{"compound": "MnNbVO6", "space_group": "P21/m", "method": "r2SCAN+U shifted to the HSE06 gap", "computed onset above band gap [eV]": 0.01, "onset of direct absorption at 10 per μm [eV]": 3.25, "direct absorption at 589 nm [per μm]": 0.00, "efficiency of an ideal solar cell 0.5 μm thick by direct absorption [%]": 12.8}
{"compound": "Sb2O2BrCl", "space_group": "P4mm, #99", "method": "r2SCAN+rVV10 shifted to the HSE06 gap", "computed onset above band gap [eV]": 1.16, "onset of direct absorption at 10 per μm [eV]": 3.98, "direct absorption at 589 nm [per μm]": 0.00, "efficiency of an ideal solar cell 0.5 μm thick by direct absorption [%]": 0.7}
{"compound": "La4CmN5", "space_group": "I4, #79", "method": "r2SCAN shifted to the HSE06 gap", "computed onset above band gap [eV]": 0.00, "onset of direct absorption at 10 per μm [eV]": 2.13, "direct absorption at 589 nm [per μm]": 8.3, "efficiency of an ideal solar cell 0.5 μm thick by direct absorption [%]": 26.8}
{"compound": "Li3Mg2SbS6", "space_group": "C2/m, #12", "method": "r2SCAN shifted to the HSE06 gap", "computed onset above band gap [eV]": 0.41, "onset of direct absorption at 10 per μm [eV]": 2.40, "direct absorption at 589 nm [per μm]": 0.13, "efficiency of an ideal solar cell 0.5 μm thick by direct absorption [%]": 14.6}
{"compound": "Cs2PbAt2Cl2", "space_group": "I4/mmm, #139", "method": "r2SCAN shifted to the HSE06 gap + SOC", "computed onset above band gap [eV]": 0.00, "onset of direct absorption at 10 per μm [eV]": 2.83, "direct absorption at 589 nm [per μm]": 3.0, "efficiency of an ideal solar cell 0.5 μm thick by direct absorption [%]": 24.4}
{"compound": "Rb4YNp3S8", "space_group": "R-3m", "method": "r2SCAN+rVV10 shifted to the HSE06 gap", "computed onset above band gap [eV]": 0.06, "onset of direct absorption at 10 per μm [eV]": 2.04, "direct absorption at 589 nm [per μm]": 10, "efficiency of an ideal solar cell 0.5 μm thick by direct absorption [%]": 29.7}
{"compound": "Ra2SbCl", "space_group": "R-3m", "method": "r2SCAN+rVV10 shifted to the HSE06 gap", "computed onset above band gap [eV]": 0.05, "onset of direct absorption at 10 per μm [eV]": 2.00, "direct absorption at 589 nm [per μm]": 12, "efficiency of an ideal solar cell 0.5 μm thick by direct absorption [%]": 28.8}